Simulation summary

At the PBEsol+DMFT level, chi-WCo3 ((10-10) biaxial strain, ε = -3%) shows a long-time d-shell moment in the paramagnet (maximum over sites) of 0.218 μ_B, a largest instantaneous d-shell moment m_inst of 1.448 μ_B and a quasiparticle mass enhancement factor m*/m_b of 1.471.
At the PBEsol+DMFT level, Co3Pd (Pmmn) (on the lattice of Co3Ni) shows a long-time d-shell moment in the paramagnet (maximum over sites) of 0.797 μ_B, a largest instantaneous d-shell moment m_inst of 1.601 μ_B and a quasiparticle mass enhancement factor m*/m_b of 2.149.
According to PBEsol+DMFT, Sc5Fe4Cu (P4/mmm) has a long-time d-shell moment in the paramagnet (maximum over sites) of 0.911 μ_B, a largest instantaneous d-shell moment m_inst of 1.905 μ_B and a quasiparticle mass enhancement factor m*/m_b of 1.695.
According to PBEsol+DMFT, the (010) surface of FeNi5 (Cmmm) (15.6 Å film) has a long-time d-shell moment in the paramagnet (maximum over sites) of 2.486 μ_B and a largest instantaneous d-shell moment m_inst of 2.723 μ_B.
At the PBEsol+DMFT level, Fe3Sn4 (C2/m, #12) (at a pressure of 4.5 GPa) shows a long-time d-shell moment in the paramagnet (maximum over sites) of 1.164 μ_B, a largest instantaneous d-shell moment m_inst of 2.014 μ_B and a quasiparticle mass enhancement factor m*/m_b of 2.623.
At the PBEsol+DMFT level, VFe2Rh (I4/mmm, #139) shows a long-time d-shell moment in the paramagnet (maximum over sites) of 0.831 μ_B, a largest instantaneous d-shell moment m_inst of 2.017 μ_B and a quasiparticle mass enhancement factor m*/m_b of 1.938.
At the PBEsol+DMFT level, L12-ordered Pt3Co shows a long-time d-shell moment in the paramagnet (maximum over sites) of 1.752 μ_B and a largest instantaneous d-shell moment m_inst of 1.972 μ_B.
At the PBEsol+DMFT level, TiNbPd4 (Cmmm) shows a long-time d-shell moment in the paramagnet (maximum over sites) of 0.126 μ_B, a largest instantaneous d-shell moment m_inst of 1.726 μ_B and a quasiparticle mass enhancement factor m*/m_b of 1.117.
According to PBEsol+DMFT, TaMnNiRh (I-4m2, #119) (uniaxial [001] strain of +1.5%, laterally clamped) has a long-time d-shell moment in the paramagnet (maximum over sites) of 2.580 μ_B and a largest instantaneous d-shell moment m_inst of 3.003 μ_B.
According to PBEsol+DMFT, IrCuO3 (C2/m, #12) has a long-time d-shell moment in the paramagnet (maximum over sites) of 0.900 μ_B and a largest instantaneous d-shell moment m_inst of 0.985 μ_B.
At the PBEsol+DMFT level, VIr (I4_1/amd, #141) (at the lattice parameters of TaIr) shows a long-time d-shell moment in the paramagnet (maximum over sites) of 0.488 μ_B, a largest instantaneous d-shell moment m_inst of 1.956 μ_B and a quasiparticle mass enhancement factor m*/m_b of 1.430.
According to PBEsol+DMFT, a neutral V vacancy in Nb3V2N5 (P-6m2) (40-atom cell) has a long-time d-shell moment in the paramagnet (maximum over sites) of 0.472 μ_B and a largest instantaneous d-shell moment m_inst of 1.747 μ_B.
According to PBEsol+DMFT, LaFe2SbAs (Cmcm) has a long-time d-shell moment in the paramagnet (maximum over sites) of 0.991 μ_B, a largest instantaneous d-shell moment m_inst of 1.979 μ_B and a quasiparticle mass enhancement factor m*/m_b of 2.052.
According to PBEsol+DMFT, Pt4Fe4Ga (I4/mmm) has a long-time d-shell moment in the paramagnet (maximum over sites) of 2.508 μ_B and a largest instantaneous d-shell moment m_inst of 2.753 μ_B.
At the PBEsol+DMFT level, Ca3Cr2O7 (I4/mmm, #139) (remark: not the ground state) shows a long-time d-shell moment in the paramagnet (maximum over sites) of 1.671 μ_B, a largest instantaneous d-shell moment m_inst of 2.252 μ_B and a quasiparticle mass enhancement factor m*/m_b of 3.337.
According to PBEsol+DMFT, iron (Fe) (Fm-3m, #225) (ε_[111] = +1%, uniaxial) has a long-time d-shell moment in the paramagnet (maximum over sites) of 0.608 μ_B, a largest instantaneous d-shell moment m_inst of 1.919 μ_B and a quasiparticle mass enhancement factor m*/m_b of 1.891.